According to DFT (r2SCAN), Zn2PI (I-42d, #122) has a volume of the unit cell (16 atoms) of 411.4 Å³.